[DFT (PBEsol)] Cu1 S1 Te1 Y1 (#14), (010) facet, film thickness 11.0 Å: surface ionization energy = 5.16 eV
[SCAN] Sr2SnS3F2 (Pnma): calculated band gap = 2.46 eV [observed: Sr2SnS3F2 (orthorhombic): band gap = 3.06 eV]
[r2SCAN+rVV10] non-crystalline Al0.7Hf0.3O0.84N0.54 (remark: a learned potential made the glass): density = 5.611 g/cm³, Young's modulus = 181.641 GPa, mean coordination of the cations = 4.734, mean bond length = 1.948 Å, formation energy = -2.567 eV/atom
[isotropic Eliashberg theory in r2SCAN] MgAl4Ti5N10 (P3m1), spin-orbit: if heavy: superconducting temperature by isotropic Eliashberg theory = 18.4 K
[r2SCAN+rVV10] As2 Sr3 (#62), neutral vacant strontium site (VSr), Wyckoff 4c, x = 0.37, y = 0.25, z = 0.94, strontium-rich: formation energy = 3.80 eV
[r2SCAN+rVV10] YF3(010)/Ir(111) interface (remark: this method failed a lab check: a work of adhesion's change between two substrates): work of separation = 0.410 J/m², work of adhesion (at most twice the metal's surface energy) = 0.410 J/m², contact angle = 149 degrees
[r2SCAN+rVV10] La2 Se5 Sn1 Zn1 (#36): energy above hull = 58 meV/atom, cohesive energy = 4.55 eV/atom, density = 6.16 g/cm³, formation energy with spin-orbit coupling = -1.538 eV/atom
[r2SCAN+rVV10] TlCdBr3 (Pnma): mean Bader basin volume (Tl) = 30.1 Å³, mean Bader basin volume (Cd) = 17.0 Å³, mean Bader basin volume (Br) = 33.4 Å³
[r2SCAN+rVV10 shifted to the HSE06 gap] Br6 In1 Na1 Pa1 (#163): refractive index at long wavelengths = 1.83, electronic permittivity = 3.35, refractive index at 589 nm = 1.87, birefringence at long wavelengths = 0.000, birefringence at 589 nm = 0.001, Abbe number = 26
[r2SCAN meta-GGA] Cr1 Ga2 Ti6 (#189): nearest neighbours (Ti–Cr) = 2.51 Å, nearest neighbours (Ti–Ga) = 2.74 Å
[PET-OMat-S (machine-learned potential)] rhombohedral BaTiO3, ε_biax = +3% in the (10-10) plane, all other strains zero: energy relative to the unstrained cell = 14.86 meV/atom, mean in-plane stress, positive in tension = 5.313 GPa
[r2SCAN+rVV10] In4GeSb2Po (I-42m): permittivity at 633 nm (ε1) = 11, permittivity at 633 nm (ε2) = 14
[r2SCAN meta-GGA] In2AlCrSe6 (C2/c): formation energy = -0.74 eV per atom
[r2SCAN meta-GGA] α-Dy2S3: formation energy = -2.40 eV per atom
[r2SCAN meta-GGA] cubic Laves phase MgCu2, (110) facet, a half-occupied layer of Cu termination above MgCu: work function = 4.00 eV
[r2SCAN+rVV10] cubic Li2Te(110)/tetragonal SnO2(110) junction, lattice match 4: work of separation = 1.39 J/m², shortest distance across = 1.94 Å, interface dipole = -1.24 eV
[r2SCAN+U] BaVO3 (Pm-3m): net magnetic moment = 0.20 μB per atom
[r2SCAN+rVV10 shifted to the HSE06 gap] C10H11BrClNO3 (#4): refractive index at long wavelengths = 1.74, electronic permittivity = 3.02, refractive index at 589 nm = 1.77, birefringence at long wavelengths = 0.262, birefringence at 589 nm = 0.291, Abbe number = 31
[r2SCAN meta-GGA] Ga4 Mn1 (#229): states at the Fermi level = 0.22 per eV per atom
[a learned potential] non-crystalline Ge25Si6Se69 (at.%): density = 3.729 g/cm³, number density = 30.213 atoms/nm³, mean coordination = 2.623
[r2SCAN meta-GGA] Eu4 F1 Na5 O16 Si4 (#82): rms displacement at 298 K (O, c) = 0.102 Å, rms displacement at 298 K (O, perpendicular to c) = 0.100 Å, rms displacement at 298 K (F, c) = 0.149 Å, rms displacement at 298 K (F, perpendicular to c) = 0.097 Å
[r2SCAN with HSE06 band edges] F6 Sn1 Sr1 (#225), aluminum replacing tin (AlSn) (remark: further charges may be stable): transition level above valence band (0/-1) = 4.08 eV, transition level below conduction band (0/-1) = 4.01 eV
[r2SCAN meta-GGA] ordered Ge0.25Si0.75O2 (#154), Ge 3d core electrons, reference: germanium, in space group 227: binding energy from the valence band top = 28.87 eV, binding energy shift = -0.49 eV, initial state part of the shift = -2.17 eV, screening part of the shift = 1.68 eV
[r2SCAN meta-GGA] Ba2 Nb5 O9 (#123), scandium replacing niobium (ScNb) (5-fold site), 1 out of 10: substitution energy = -2.07 eV